Calculated properties

## ScSbTe (Pnma)
r2SCAN meta-GGA results
formation enthalpy: -0.97 eV atom⁻¹

## rhombohedral CH6BF4N3 (#160), pressure: 3 GPa
r2SCAN+D3(BJ) results
hole effective mass mh* harmonically averaged over directions: 2.917 m0

## MgCO3 (Pnma)
r2SCAN+rVV10 results
theoretical electronic band gap: 5.11 eV

## Ca3Ni4Si4 (I-43m)
r2SCAN meta-GGA results
mean Bader charge on calcium atoms: 1.35 e
mean Bader charge on nickel atoms: -0.68 e
mean Bader charge on silicon atoms: -0.33 e

## LaOCl(001) (P4/nmm)/MoSe2(0001) (P6_3/mmc) interface
r2SCAN+rVV10 with HSE06 band edges results
Ev(LaOCl) - Ev(MoSe2): -2.59 eV
Ec(LaOCl) - Ec(MoSe2): 1.61 eV

## Ba4Sb2O(101) (I4/mmm)/ZnPtF6(01-12) (R-3) interface
r2SCAN+rVV10 with HSE06 band edges results
Ev(Ba4Sb2O) - Ev(ZnPtF6): 2.95 eV
Ec(Ba4Sb2O) - Ec(ZnPtF6): -0.366 eV

## MnAl3 (P42/mnm), double counting: fixed, bands: pbesol, kelvin: 600
PBEsol+DMFT at 600 K with a fixed double counting, paramagnetic results
DMFT gap in the paramagnetic phase: 0.0 eV
DMFT mass enhancement: 2.00
γ per formula unit (DMFT): 17.8 mJ/(mol K²)
DMFT long-time local moment along one axis in the paramagnetic state, maximum over sites: 0.87 μB
maximum DMFT instantaneous local moment √⟨m_z²⟩: 2.04 μB
experiment: MnAl3 (phase not stated): band gap = 0 eV (metallic, no gap)

## Ba2LaTaO6 (C2/m), at 10 GPa
rev-vdW-DF2 results
theoretical minimum direct band gap: 3.785 eV

## tetragonal Br2K4O (#139)
r2SCAN+rVV10 results
m* of holes parallel to the (001) plane: 1.2 m0

## In(101)–SrHfO3(001) interface
r2SCAN+rVV10 results
metal–substrate distance: 2.35 Å

## monoclinic Y-Rh-Zn compound Y2Rh2Zn3 (#12)
r2SCAN meta-GGA results
cell volume per atom: 18.2 Å^3/atom

## monoclinic Pb2MnSnCl8 (lead manganese tin chloride) (#10)
r2SCAN+U+rVV10 results
effective electron mass at 6° to the [10−1] direction: 0.79 m0
electron effective mass me* along the b direction: 0.97 m0
effective electron mass at 9° to the [101] direction: 8.8 m0

## monoclinic SrCaSn3O8 (strontium calcium tin oxide) (#8)
DFT-LDA results
formation enthalpy: -2.49 eV atom⁻¹

## InP covered by Al2Si2O7
r2SCAN meta-GGA results
remark: a learned potential made the glass; this method failed its lab check
density of the dielectric: 2.375 g/cc
ε∞ of the gate dielectric: 2.264

## hexagonal Sc-Ti-Zn compound Sc2TiZn6 (#191)
r2SCAN meta-GGA results
N_3d(EF) of Sc in states/(eV·Sc atom): 1.10
N_3d(EF) of Ti in states/(eV·Ti atom): 1.18
N_3d(EF) of Zn in states/(eV·Zn atom): 0.015

## C-type scandium oxide, interstitial silicon (Si_i), at the chemical potential limit most favorable to the defect
r2SCAN with HSE06 band edges results
formation energy at the VBM for charge state -2: 16.00 eV

## monoclinic strontium germanate (#14), (012) facet, outermost layer O, subsurface 3 O
r2SCAN meta-GGA results
theoretical surface band gap: 3.86 eV

## CaZn2P2(0001) (P-3m1)/GaP(111)B (F-43m) interface
r2SCAN+rVV10 results
work of separation: 1.30 J/m2
minimum atom–atom distance between film and substrate: 2.25 Å
interfacial dipole energy: 0.08 eV

## tetragonal V-Cr-Mn compound VCr2Mn (#139)
r2SCAN meta-GGA results
density of electronic states at εF: 0.21 per eV per atom

## tetragonal Pd-Ag-Al compound Pd4AgAl (#123)
r2SCAN meta-GGA results
absorptive part ε2 of the interband dielectric function averaged from 800 to 2500 nm: 25

## monoclinic C2LaLiO6 (#15), neutral lithium antisite on the lanthanum site (Li_La), 40-atom simulation cell, with respect to the elemental phases
r2SCAN meta-GGA results
energy of formation: 9.94 eV

## monoclinic O15Pb4SSi3Zn2 (#4)
r2SCAN meta-GGA results
elastic tensor component C46: -9.3 GPa

## 4H-silicon carbide, scandium-hydrogen pair (Sc_Si–H_i)
HSE06 hybrid DFT results
remark: shallow levels aren't counted
maximum stable defect charge q: 0 e
lowest stable q: -2 e

## rhombohedral Mg3MoO6 (magnesium molybdenum oxide) (#146), (0001) facet
r2SCAN meta-GGA results
surface energy σ: 0.97 J/m2

## hexagonal Ta3N (tantalum nitride) (#182), (0001) facet
r2SCAN meta-GGA results
work function: 4.82 eV

## trigonal Sc-Ni-Pt-Ga compound ScNiPtGa (#164)
r2SCAN meta-GGA results
⟨V_Bader⟩(Sc): 10.4 Å^3
⟨V_Bader⟩(Ni): 15.0 Å^3
⟨V_Bader⟩(Pt): 23.0 Å^3
⟨V_Bader⟩(Ga): 14.5 Å^3

## FeCoB2 (P21/m)
r2SCAN meta-GGA results
formation enthalpy: -0.24 eV atom⁻¹

## monoclinic Cl5GePbTl (#15)
r2SCAN+rVV10 results
EFG Vzz (Tl): 7.78 ×10²¹ V/m²
Tl quadrupolar asymmetry parameter ηQ: 0.54
EFG Vzz (Pb): 18.5 ×10²¹ V/m²
Pb quadrupolar asymmetry parameter ηQ: 0.58
EFG Vzz (Ge): -7.67 ×10²¹ V/m²
Ge quadrupolar asymmetry parameter ηQ: 0.46

## CsPrMo2O8 (Pccm)
r2SCAN meta-GGA results
remark: 4f levels left out
theoretical electronic band gap: 4.05 eV

## tetragonal zirconium silicon telluride (#129)
PBEsol + spin-orbit coupling results
plasma frequency ωp: 1.8 eV
RMS Fermi speed: 0.52 ×10⁶ m/s
total DOS at the Fermi level (both spins): 0.09 per eV per atom
λep: 0.09
transport EPC parameter: 0.09
phonon energy at which the cumulative transport electron-phonon coupling reaches half its total: 26 meV

## monoclinic GeIrTe (#14)
r2SCAN meta-GGA results
ΔE_hull: 0.0 meV atom⁻¹
cohesive energy (E_coh): 4.88 eV atom⁻¹
crystallographic density Dx: 10.72 g/cc
SOC-corrected formation energy: -0.432 eV atom⁻¹

## SrPb2CdF8 (Pmmm)
r2SCAN meta-GGA results
ΔE_hull: 13 meV atom⁻¹
cohesive energy (E_coh): 4.24 eV atom⁻¹
crystallographic density Dx: 6.68 g/cc
SOC-corrected formation energy: -2.886 eV atom⁻¹